InCd2AgS4 (No. 8) / r2SCAN+rVV10 / average phonon frequency of the Ag atoms: 69 1/cm / average phonon frequency of the Cd atoms: 98 1/cm / average phonon frequency of the In atoms: 120 1/cm / average phonon frequency of the S atoms: 249 1/cm
SrCu2O3 (Cmmm) / r2SCAN / average phonon frequency of the Sr atoms: 140 1/cm / average phonon frequency of the Cu atoms: 220 1/cm / average phonon frequency of the O atoms: 381 1/cm
BiNiO5As (No. 2) / r2SCAN+U / average phonon frequency of the Bi atoms: 110 1/cm / average phonon frequency of the Ni atoms: 216 1/cm / average phonon frequency of the As atoms: 329 1/cm / average phonon frequency of the O atoms: 449 1/cm
SrSb (P-62m) / r2SCAN+rVV10 / average phonon frequency of the Sr atoms: 106 1/cm / average phonon frequency of the Sb atoms: 96 1/cm
CuScTe2 (R3m) / r2SCAN+rVV10 / average phonon frequency of the Cu atoms: 130 1/cm / average phonon frequency of the Sc atoms: 183 1/cm / average phonon frequency of the Te atoms: 110 1/cm
ThK5F9 (No. 36) / r2SCAN / average phonon frequency of the K atoms: 134 1/cm / average phonon frequency of the Th atoms: 128 1/cm / average phonon frequency of the F atoms: 227 1/cm
ZrNb2C2 (Immm) / r2SCAN / average phonon frequency of the Zr atoms: 187 1/cm / average phonon frequency of the Nb atoms: 219 1/cm / average phonon frequency of the C atoms: 585 1/cm
SnAg2SrF8 (No. 10) / r2SCAN / average phonon frequency of the Ag atoms: 82 1/cm / average phonon frequency of the Sr atoms: 126 1/cm / average phonon frequency of the Sn atoms: 207 1/cm / average phonon frequency of the F atoms: 275 1/cm
MgCrN2 (P63/mmc) / r2SCAN / average phonon frequency of the Mg atoms: 368 1/cm / average phonon frequency of the Cr atoms: 355 1/cm / average phonon frequency of the N atoms: 585 1/cm
C6H2NF5 (No. 9) / r2SCAN+rVV10 / average phonon frequency of the C atoms: 922 1/cm / average phonon frequency of the H atoms: 1714 1/cm / average phonon frequency of the N atoms: 630 1/cm / average phonon frequency of the F atoms: 360 1/cm
AtCl3 (No. 36) / r2SCAN+rVV10 / average phonon frequency of the At atoms: 83 1/cm / average phonon frequency of the Cl atoms: 151 1/cm
SrO (No. 194) / r2SCAN / average phonon frequency of the Sr atoms: 147 1/cm / average phonon frequency of the O atoms: 303 1/cm
Sr2Sn3O8 (C2/m) / r2SCAN / average phonon frequency of the Sr atoms: 146 1/cm / average phonon frequency of the Sn atoms: 208 1/cm / average phonon frequency of the O atoms: 431 1/cm
HoTlS2 (No. 166) / r2SCAN+rVV10 / average phonon frequency of the Tl atoms: 44 1/cm / average phonon frequency of the Ho atoms: 107 1/cm / average phonon frequency of the S atoms: 219 1/cm
K2Cd(SeCN)4·2H2O (No. 15) / r2SCAN+rVV10 / average phonon frequency of the K atoms: 113 1/cm / average phonon frequency of the Cd atoms: 95 1/cm / average phonon frequency of the C atoms: 704 1/cm / average phonon frequency of the O atoms: 360 1/cm / average phonon frequency of the N atoms: 512 1/cm / average phonon frequency of the H atoms: 1655 1/cm
Ru3Ba2O10 (No. 12) / r2SCAN / average phonon frequency of the Ba atoms: 96 1/cm / average phonon frequency of the Ru atoms: 254 1/cm / average phonon frequency of the O atoms: 416 1/cm
ReBa2LiN4 (No. 11) / r2SCAN / average phonon frequency of the Li atoms: 422 1/cm / average phonon frequency of the Ba atoms: 100 1/cm / average phonon frequency of the Re atoms: 204 1/cm / average phonon frequency of the N atoms: 476 1/cm
T′-CuNd2O4 / r2SCAN / average phonon frequency of the Nd atoms: 146 1/cm / average phonon frequency of the Cu atoms: 205 1/cm / average phonon frequency of the O atoms: 381 1/cm
MgCdS2 (Pna21) / r2SCAN / average phonon frequency of the Mg atoms: 259 1/cm / average phonon frequency of the Cd atoms: 98 1/cm / average phonon frequency of the S atoms: 242 1/cm
PdMgLa2O6 (No. 148) / r2SCAN / average phonon frequency of the La atoms: 125 1/cm / average phonon frequency of the Mg atoms: 354 1/cm / average phonon frequency of the Pd atoms: 277 1/cm / average phonon frequency of the O atoms: 399 1/cm
Ca3GeN3 (No. 148) / r2SCAN / average phonon frequency of the Ca atoms: 217 1/cm / average phonon frequency of the Ge atoms: 248 1/cm / average phonon frequency of the N atoms: 428 1/cm
Fe2Ba3TeO9 (No. 186) / r2SCAN+U / average phonon frequency of the Ba atoms: 104 1/cm / average phonon frequency of the Fe atoms: 250 1/cm / average phonon frequency of the Te atoms: 258 1/cm / average phonon frequency of the O atoms: 391 1/cm
eitelite Na2MgC2O6 / r2SCAN / average phonon frequency of the Na atoms: 189 1/cm / average phonon frequency of the Mg atoms: 319 1/cm / average phonon frequency of the C atoms: 1022 1/cm / average phonon frequency of the O atoms: 512 1/cm
FeLaAsO (No. 129) / r2SCAN / average phonon frequency of the La atoms: 134 1/cm / average phonon frequency of the Fe atoms: 182 1/cm / average phonon frequency of the As atoms: 160 1/cm / average phonon frequency of the O atoms: 369 1/cm
delta-AuSn (P63/mmc) / r2SCAN / average phonon frequency of the Au atoms: 76 1/cm / average phonon frequency of the Sn atoms: 99 1/cm
SnPbTe2 (No. 160) / r2SCAN+rVV10 / average phonon frequency of the Pb atoms: 59 1/cm / average phonon frequency of the Sn atoms: 82 1/cm / average phonon frequency of the Te atoms: 85 1/cm
Sn6V6Gd (No. 191) / r2SCAN / average phonon frequency of the Gd atoms: 106 1/cm / average phonon frequency of the V atoms: 209 1/cm / average phonon frequency of the Sn atoms: 129 1/cm
Al2Se4O11 (No. 7) / r2SCAN / average phonon frequency of the Al atoms: 403 1/cm / average phonon frequency of the Se atoms: 260 1/cm / average phonon frequency of the O atoms: 466 1/cm
Tl2Cd3Sb3 (No. 12) / r2SCAN+rVV10 / average phonon frequency of the Cd atoms: 85 1/cm / average phonon frequency of the Tl atoms: 40 1/cm / average phonon frequency of the Sb atoms: 103 1/cm
SrB2C2 (No. 140) / r2SCAN / average phonon frequency of the Sr atoms: 142 1/cm / average phonon frequency of the B atoms: 735 1/cm / average phonon frequency of the C atoms: 674 1/cm
K4Cu2SbAs (Amm2) / r2SCAN+rVV10 / average phonon frequency of the K atoms: 104 1/cm / average phonon frequency of the Cu atoms: 124 1/cm / average phonon frequency of the Sb atoms: 101 1/cm / average phonon frequency of the As atoms: 136 1/cm
Pt2FeO6 (No. 162) / r2SCAN / phonon band center: 376 1/cm / Debye temperature θ_D from the average phonon frequency: 721 K / largest phonon DOS gap: 92 1/cm / zero-point energy: 69.9 meV/atom / specific heat at constant volume at 298 K: 0.309 J/g·K